Computed values

BaCoGa2 (space group Cmcm)
functional: r2SCAN + spin-orbit coupling
magnetic anisotropy constant: 0.19 MJ/m³
magnetic anisotropy energy: 0.11 meV per magnetic atom

tetragonal Ga2CrV5 (space group I4/mmm)
functional: r2SCAN + spin-orbit coupling
magnetic anisotropy constant: -0.15 MJ/m³
magnetic anisotropy energy: -0.026 meV per magnetic atom

cubic SnPdCoTi (space group F-43m)
functional: r2SCAN + spin-orbit coupling
magnetic anisotropy constant: -0.19 MJ/m³
magnetic anisotropy energy: -0.075 meV per magnetic atom

Zr5Fe3 (space group P4/mmm)
functional: r2SCAN + spin-orbit coupling
magnetic anisotropy constant: 1.31 MJ/m³
magnetic anisotropy energy: 0.40 meV per magnetic atom
magnetic anisotropy field: 11 T
magnetic hardness parameter: 4.17
bound on the energy product: 19 kJ/m³
spin magnetisation: 0.31 T